Simulation summary

According to r²SCAN+rVV10, Ba3GdInS6 (R-3c) has a root-mean-square displacement of Ba along one axis at 0 K of 0.039 Å, a root-mean-square displacement of Gd along one axis at 0 K of 0.035 Å, a root-mean-square displacement of In along one axis at 0 K of 0.038 Å and a root-mean-square displacement of S along one axis at 0 K of 0.054 Å.

According to r²SCAN with HSE06 band edges, a film of Ir on BAs (110) (remark: this method failed a lab check: a barrier's change between two contacts on one III–V crystal; this method failed a lab check: a barrier's change between two nitrides or other such compounds on Si or Ge) has an n-type SBH of 1.38 eV and a p-type SBH of 0.385 eV.

According to r²SCAN+U, Ba2CuF14Mn2 (C2/c) has an energy above the convex hull of 57 meV per atom and a mass density of 4.38 g/cm^3.

According to DFT (LDA), Hf2KLaO6 (Amm2) has a calculated bandgap energy of 3.52 eV.

At the r²SCANh level, Al5As3Se3 (Pmm2) shows a calculated bandgap energy of 2.18 eV.

According to DFT-r2SCAN, K3NbF8 (P63mc) has an electric field gradient (EFG) V_zz at potassium nuclei of -1.52 ×10²¹ V/m², a K-site field-gradient asymmetry parameter of 0.07, an absolute value of the nuclear quadrupole coupling constant of potassium of 2.22 MHz, a highest NQR transition frequency for K of 1.11 MHz, an electric field gradient (EFG) V_zz at niobium nuclei of -5.12 ×10²¹ V/m² and a Nb-site field-gradient asymmetry parameter of 0.00.

According to DFT-HSE06, C30H24Cl2N8O2 (P-1) has a calculated smallest valence-to-conduction band separation at the same k-point of 3.65 eV and a calculated band gap with SOC of 3.62 eV.

According to DFT-r2SCAN, Ni2Rh7 (P-31m) has a ⟨V_Bader⟩(Ni) of 10.6 Å^3 and a ⟨V_Bader⟩(Rh) of 13.9 Å^3.

At the r²SCAN+rVV10 level, Ba3Sc2S6 (I4/mmm) shows a specific isochoric heat capacity c_v at T = 298 K of 0.366 J/g·K.

At the DFT-r2SCAN level, Al3Ca2GaIr2 (Cm) shows a ⟨V_Bader⟩(Ca) of 14.3 Å^3, a ⟨V_Bader⟩(Ir) of 36.9 Å^3, a ⟨V_Bader⟩(Ga) of 20.2 Å^3 and a ⟨V_Bader⟩(Al) of 12.3 Å^3.

According to r²SCAN+rVV10 with HSE06 band edges, interstitial H in SrAu2S2 (I41/amd) has a transition level ε(+/-) measured from the VBM of 1.59 eV and a transition level ε(+/-) measured down from the CBM of 0.83 eV.

At the r²SCAN+rVV10 level, C28H16Cd2N4O8 (P-1) shows an elastic modulus c11 of 60.2 GPa, an elastic modulus c12 of 57.3 GPa, an elastic modulus c13 of 19.4 GPa, an elastic modulus c22 of 95.9 GPa, an elastic modulus c23 of 22.9 GPa and an elastic modulus c33 of 20.7 GPa.

At the DFT-r2SCAN level, Be2C4Ti3 (R-3m) shows a resistivity ρ at 300 K of 12.4 μΩ cm.

According to DFT-r2SCAN, BCo2 (I4/mcm) has an α_a (300 K) of 13.9 ppm/K, a b-axis CTE at 300 K of 13.9 ppm/K and a coefficient of thermal expansion (CTE) in the c direction at 300 K of 0.8 ppm/K.

According to DFT-r2SCAN, a neutral O vacancy (V_O) in Bi4Ir6O19 (I23) has a total magnetic moment change ΔM upon vacancy formation of -1.56 μB.

According to r²SCAN with HSE06 band edges, Mg on Al's site in BeAl2SiN4 (I-42m) (remark: further charges may be stable) has a N_unpaired (q = 0) of 1 and a N_unpaired (q = -1) of 0.00.